DFT results

Ba-Sr-Mg compound Ba₃SrMg₈ (No. 160); r2SCAN; Sr-site V_zz 0.40 ×10²¹ V/m²; Sr-site field-gradient asymmetry parameter 0.00; Sr quadrupolar coupling constant C_Q (absolute value) 2.93 MHz; highest Sr NQR frequency 0.488 MHz
Zr5TaC6 (C2/m); r2SCAN; maximum ρλ over the transport axes 19.5 ×10⁻¹⁶ Ω m²
BaCaGaF7 (P21/c); DD-r2SCANH with spin-orbit coupling; computed bandgap energy 11.9 eV
potassium praseodymium telluride (KPrTe₂) (No. 166), 300 K; r2SCAN+rVV10; median free path ℓ of the phonons that carry heat 21 nm; median velocity of the phonons responsible for heat conduction 1.4 km/s; median lifetime of the phonons responsible for heat conduction 13 ps